[r2SCAN meta-GGA] tetragonal Ba2Rh4Sb3Sn in P-4m2: mean Bader atomic volume of barium = 24.7 Å³, mean Bader atomic volume of rhodium = 22.1 Å³, mean Bader atomic volume of tin = 21.4 Å³, mean Bader atomic volume of antimony = 24.1 Å³